Computed values

## Mg3Nb6O11 (space group P-3m1), negative charge carriers (e⁻)
HSE06 + spin-orbit coupling results
thermopower at 900 K for a doping level of 1e+18 cm⁻³: -644 μV/K
thermopower at 900 K for a doping level of 1e+19 cm⁻³: -537 μV/K
thermopower at 900 K for a doping level of 1e+20 cm⁻³: -340 μV/K
thermopower at 900 K for a doping level of 1e+21 cm⁻³: -143 μV/K

## BiSb11 (space group Cm)
r2SCAN+rVV10 results
C11: 96.1 GPa
C12: 28.0 GPa
C13: 22.8 GPa
C22: 95.4 GPa
C23: 23.9 GPa
C33: 38.5 GPa

## CuV4Se8 (space group F-43m)
r2SCAN results
elastic shear modulus: 21.7 GPa
Young's modulus E: 58.6 GPa
Poisson's ratio σ: 0.35
mass density: 5.66 g/cm^3
B: 65.9 GPa
universal anisotropy factor A_U: 0.01

## LaRhSi (space group P213)
anisotropic Eliashberg theory in PBEsol results
T_c obtained by solving the anisotropic Eliashberg equations: 0.0 K
measured: superconducting temperature 4.35 K (cubic)

## Sc3Nb2C4 (space group C2/m)
r2SCAN results
imaginary dielectric function ε_2 (interband only) at 0.5 eV: 50
imaginary dielectric function ε_2 (interband only) at 0.75 eV: 25
imaginary dielectric function ε_2 (interband only) at 1 eV: 15
imaginary dielectric function ε_2 (interband only) at 1.25 eV: 14
imaginary dielectric function ε_2 (interband only) at 1.5 eV: 14
imaginary dielectric function ε_2 (interband only) at 2 eV: 16

## TlBi4Sb3I22 (space group P-1)
r2SCAN results
mass density: 5.02 g/cm^3
decomposition energy (negative if stable): 23 meV per atom
E_coh per atom: 2.01 eV atom⁻¹

## Pb3GeO5 (space group P21)
r2SCAN results
highest longitudinal-optic (LO) polar mode frequency: 765 1/cm

## RbAg2Cl3 (space group Immm)
PBEsol results
lowest zone-centre optic mode frequency (negative when imaginary): 25.14 1/cm
one-third of the trace of the high-frequency dielectric tensor: 3.789
long-wavelength refractive index n_∞ averaged over polarisation directions: 1.946

## Na4BaP2 (space group R-3m)
r2SCAN+SOC results
E_form: -0.67 eV atom⁻¹

## ThHfN2Se (space group P21/m)
HSE06 results
calculated minimum direct band gap: 3.50 eV
calculated band gap including spin-orbit coupling: 3.11 eV
calculated direct band gap with SOC: 3.45 eV

## amorphous Si57H43 at 2.102 g/cm³
r2SCAN+rVV10 results
remark: a learned potential made the glass
elastic modulus: 78.287 GPa
mean coordination number ⟨r⟩: 4.006
average bond distance: 2.314 Å
formation energy: 0.211 eV atom⁻¹
hydrostatic pressure P: 6.118 GPa

## wolframite-type magnesium tungsten oxide (space group P2/c)
r2SCAN results
lowest zone-centre optic mode frequency (negative when imaginary): 97.70 1/cm

## K2Cd2PoO6 (space group C2/m)
r2SCAN results
E_form: -1.31 eV atom⁻¹

## LaYInGa, slab model of the (110) surface, ~8 Å thick, outermost In replaced by Sn
PBEsol results
calculated band gap E_g: 0.00 eV

## CaWN2 (space group I-42d)
r2SCAN results
net spin moment: 0.00 μB/atom

## TiTa2Al2 (space group P4/mbm)
r2SCAN results
E_form: -0.25 eV atom⁻¹